Within PBE0, orthorhombic Sr(OH)₂ (strontium hydroxide) (Pnma) is found to have a unit cell volume of 236.8 Å³ and a number of atoms in the cell of 20.
Within DFT-r2SCAN, tetragonal PtRh₂Fe₃ (P4/mmm) is found to have a unit-cell volume (6 atoms) of 80.58 Å³ and a volume per atom of 13.43 Å³.